DFT results

r2SCAN gives Ir2FeSi (#123) a DOS at the Fermi level of 0.32 per eV per atom.